DFT (PBEsol) predicts that CoPt2 in Immm, No. 71 has a cell volume of 82.45 Å³ and a number of atoms in the cell of 6.
r2SCAN meta-GGA predicts that W5Mo2Ge2 in I4/mmm, No. 139 has a cell volume of 279.2 Å³ and a number of atoms in the cell of 18.
HSE06 hybrid DFT gives CoPt3 in I4/mmm, No. 139 a cell volume of 117.6 Å³ and a number of formula units Z of 2.
optPBE-vdW gives AlSeF in P-1, No. 2 a cell volume (6 atoms) of 119.1 Å³.
r2SCAN+rVV10 predicts that Ag2CuAl in I-4m2, No. 119 has a cell volume (Z = 2) of 119.6 Å³.
TM gives Ti4GaO2S in P-6m2, No. 187 a cell volume (Z = 1) of 99.07 Å³.
r2SCAN+rVV10 gives MoNi2ZnP3 in R3m a cell volume (hexagonal axes, Z = 3) of 281.8 Å³.
DFT (PBE) predicts that VMo3N4 in P-3m1 has a cell volume (Z = 1) of 78.04 Å³.
r2SCAN+SOC gives K2AgAuSeS in Cm, No. 8 a cell volume of 629.5 Å³, a number of formula units Z of 4 and a volume per atom of 26.23 Å³.
r2SCAN+rVV10 predicts that AgZnInTe3 in C2221 has a cell volume (Z = 4) of 757.7 Å³ and a volume per atom of 31.57 Å³.
PET-OMat-S (machine-learned potential) predicts that Nb2Co in P-3m1, No. 164 has a cell volume (6 atoms) of 94.84 Å³ and a volume per atom of 15.81 Å³.
DFT-LDA predicts that InAl3N2P2 in P3m1, No. 156 has a cell volume of 125.5 Å³, a number of atoms in the cell of 8 and a volume per atom of 15.69 Å³.
DFT (PBE) predicts that Zn2CdTe3 in Cmc21, No. 36 has a cell volume (24 atoms) of 758.5 Å³.
MACE-MPA-0 (machine-learned potential) predicts that TiSn2PtSe8 in C2/m has a cell volume (Z = 2) of 622.6 Å³.
r2SCAN meta-GGA predicts that ZrCo3 in Pm-3m has a cell volume (Z = 1) of 51.61 Å³.
DFT (PBEsol) gives Au2CuSn3 in P-3m1, No. 164 a cell volume of 252.5 Å³ and a number of atoms in the cell of 12.
PET-OMat-S (machine-learned potential) gives B2 WMo a cell volume of 31.95 Å³, a number of formula units Z of 1 and a volume per atom of 15.98 Å³.
PET-OMAD-S (machine-learned potential) gives Al5P3Sb2 in R3m, No. 160 a cell volume (hexagonal axes) of 707.5 Å³ and a number of formula units Z of 3.
DFT (PBEsol) gives wurtzite indium mononitride a cell volume (Z = 2) of 61.99 Å³.
MACE-MPA-0 (machine-learned potential) predicts that MgHgS2 in I-42d, No. 122 has a cell volume (16 atoms) of 400.9 Å³.
SCAN+rVV10 gives B2 YCu a cell volume (2 atoms) of 40.68 Å³ and a volume per atom of 20.34 Å³.
HSE06 hybrid DFT gives Ga2Al3Sb5 in Cm, No. 8 a cell volume (20 atoms) of 583.9 Å³ and a volume per atom of 29.19 Å³.
DFT-LDA gives B2AsP in P-4m2, No. 115 a cell volume (4 atoms) of 48.93 Å³.
PET-MAD-S 1.6 (machine-learned potential) predicts that ZrTaCN in P4/mmm has a cell volume (4 atoms) of 46.95 Å³.